According to r2SCAN with spin–orbit coupling, CuAuSe4 (P21/m) (remark: The undoped crystal's own electrons and holes change the coefficient by 10 μV/K or more up to 10¹⁹ per cm³ at 300 K, up to 10²⁰ at 600 K and up to 10²⁰ at 900 K, and the second set's often at heavier doping and lower temperature too. Those values, of which some even have their sign reversed, hang on the gap, and on giving electrons and holes the same relaxation time. r2SCAN usually makes a gap too narrow. HSE06 gives these bands a gap of 0.52 eV) has a thermoelectric power of the undoped crystal at room temperature of -69 μV/K, a thermoelectric power of the undoped crystal at 600 K of -46 μV/K and a thermoelectric power of the undoped crystal at 900 K of -42 μV/K.

At the r²SCAN level, tetragonal ScPd₆Zn (P4/mmm, tetragonal) shows an absorption cross section per particle volume (C_abs/V) for a small sphere immersed in water, 400 to 700 nm of 12 μm²/μm³ and an absorption cross section per particle volume (C_abs/V) for a small sphere immersed in water, 700 to 1350 nm of 5.9 μm²/μm³.